Simulation summary

monoclinic Ag₂Al₂TeS₃ (C2), Ni_Al / r2SCAN with HSE06 band edges (remark: further charges may be stable) / zero phonon line (electron capture at charge 0) 1.55 eV / relaxation energy (electron capture at charge 0) 0.21 eV / mean phonon energy (electron capture at charge 0) 33 meV / lower bound on the Huang Rhys factor (electron capture at charge 0) 6.4 / classical barrier to nonradiative capture (electron capture at charge 0) 2.12 eV / emission peak if radiative (electron capture at charge 0) 1.34 eV
tetragonal Ba₂Pd₄In₃Sn (P4̄m2), (101)-oriented surface, terminated by Ba over Ba and PdSn / DFT (r2SCAN) / work function 1.9 eV
monoclinic AgInTiTe₃ (P2₁/m) / r2SCAN+rVV10 / colour CIELAB (L*) 74 / colour CIELAB (a*) 0.00 / colour CIELAB (b*) 4 / colour CIELAB (C*) 4
rhombohedral Y₉Ga₅S₂₁ (R3) / DFT (r2SCAN) / nearest neighbours (Ga–S) 2.24 Å / nearest neighbours (Y–S) 2.73 Å